DFT results

## HfVN2 [P-6m2]
r2SCAN+SOC results
unit cell volume (4 atoms): 47.87 Å³

## CsAuICl [Cm]
SevenNet-0 (machine-learned potential) results
remark: doubtful: it relaxed to a cell whose proportions differ from the given one's by over 8%
unit cell volume (8 atoms): 477.8 Å³
volume per atom: 59.73 Å³

## Sr2RuSnO6 [Fm-3m]
PBE results
unit cell volume: 529.5 Å³
number of atoms in the cell: 40
volume per atom: 13.24 Å³

## Li2MoO4 [I-4]
r2SCAN results
unit cell volume: 185.9 Å³
number of atoms in the cell: 14
volume per atom: 13.28 Å³

## Na6Li2Hg [P4mm]
r2SCAN results
unit cell volume: 547.9 Å³
number of formula units Z: 2

## B2 FeCo [Pm-3m]
OFR2 results
unit cell volume: 22.26 Å³
number of atoms in the cell: 2

## β-CsPbI3
PBE results
unit cell volume (Z = 2): 507.9 Å³

## KMnTe2 [I-4m2]
r2SCAN results
unit cell volume: 269.1 Å³
number of atoms in the cell: 8

## Ag2NiV2Te6 [P-1]
r2SCAN+rVV10 results
unit cell volume: 290.5 Å³
number of formula units Z: 1

## PdCd [Pm-3m]
HSEsol results
unit cell volume (Z = 1): 33.02 Å³

## NaAc3CdO6 [R-3c]
r2SCAN results
unit cell volume (hexagonal axes, 66 atoms): 1017 Å³

## BaAuGe [P-6m2]
PBEsol results
unit cell volume (Z = 1): 81.81 Å³

## simple cubic Sn
PET-OMat-S (machine-learned potential) results
unit cell volume: 29.43 Å³
number of atoms in the cell: 1

## LuScAl2O6 [R3]
mBEEF results
remark: doubtful: the cell isn't fully relaxed
unit cell volume (hexagonal axes, 30 atoms): 301.9 Å³

## Tm2CrPtGe2 [Pmmn]
PBE results
unit cell volume (Z = 4): 461.0 Å³
volume per atom: 19.21 Å³

## RhSn2 [I4/mcm]
r2SCAN results
unit cell volume: 237.0 Å³
number of formula units Z: 4
volume per atom: 19.75 Å³

## AlMoF6 [Fm-3m]
r2SCAN+U results
unit cell volume (32 atoms): 459.2 Å³
volume per atom: 14.35 Å³

## WNbGe2Si2 [P4mm]
PBE results
unit cell volume: 90.40 Å³
number of atoms in the cell: 6

## NaBa2TlI6 [R3]
PET-MAD-S 1.6 (machine-learned potential) results
unit cell volume (hexagonal axes, Z = 3): 1462 Å³

## TbEr2YN4 [P2/m]
r2SCAN results
unit cell volume (8 atoms): 115.1 Å³

## KSi2O4Cl [R-3m]
r2SCAN results
unit cell volume (hexagonal axes): 997.4 Å³
number of atoms in the cell: 48

## WAl4 [Im-3m]
r2SCAN results
unit cell volume: 204.6 Å³
number of formula units Z: 2

## Ba2LaIrO6 [C2/m]
r2SCAN results
unit cell volume (Z = 2): 315.7 Å³

## Ga2TeS [R3m]
PBEsol results
unit cell volume (hexagonal axes): 254.4 Å³
number of formula units Z: 3
volume per atom: 21.20 Å³

## Ru11Si5 [Pm-3m]
HSE06 results
unit cell volume (Z = 1): 207.7 Å³

## WS2O [P6/mmm]
r2SCAN results
unit cell volume (Z = 3): 272.8 Å³
volume per atom: 22.74 Å³

## ScIn3N4 [Pm]
r2SCAN results
unit cell volume: 122.8 Å³
number of formula units Z: 1
volume per atom: 15.35 Å³

## Tl3ErV2O8 [P-3m1]
r2SCAN results
unit cell volume (14 atoms): 236.2 Å³

## BaSb2Xe5F22 [Fmmm]
r2SCAN results
unit cell volume: 2317 Å³
number of formula units Z: 4

## V2OsBeP2 [P-4m2]
r2SCAN+rVV10 results
unit cell volume (Z = 1): 71.58 Å³
volume per atom: 11.93 Å³

## AlN
CHGNet 0.3.0+D3(BJ) (machine-learned potential) results
unit cell volume (4 atoms): 41.57 Å³

## ZrNiH4 [I4_1/a]
r2SCAN+rVV10 results
unit cell volume (Z = 4): 188.2 Å³